formula & symmetry & method & result \\
\hline
KNaTl$_2$I$_4$ & P2/m, #10 & r2SCAN shifted to the HSE06 gap + spin-orbit coupling & long-wavelength index of refraction 2.10; ε$_{inf}$ 4.40; RI at 589 nm 2.22; long-wavelength birefringence 0.031; birefringence Δn at 589 nm 0.037; Abbe number V$_d$ 12 \\
Ga$_2$Po$_5$ & I4/m, #87 & r2SCAN+rVV10 shifted to the HSE06 gap & long-wavelength index of refraction 4.19; ε$_{inf}$ 17.6; RI at 589 nm 5.59; long-wavelength birefringence 0.879; birefringence Δn at 589 nm 1.436; optical absorption edge at 1 μm⁻¹ (direct transitions only) 1.05 eV \\